Within hybrid DFT (HSE06), Si on B's site next to interstitial H in BN (F-43m) is found to have a (2+/0) charge transition level above the VBM of 2.48 eV and a (2+/0) charge transition level below the CBM of 3.32 eV. Hafnium-site nickel (Ni(Hf)) in ordered Hf0.75Ti0.25O2 (I-42m, #121) (Wyckoff 4d, x = 0, y = 0.5, z = 0.25) was studied in r2SCAN with HSE06 band edges, where its (2-/3-) charge transition level above the VBM equals 4.61 eV, its (2-/3-) charge transition level below the CBM equals 0.54 eV, its (3-/4-) charge transition level above the VBM equals 5.12 eV and its (3-/4-) charge transition level below the CBM equals 0.04 eV.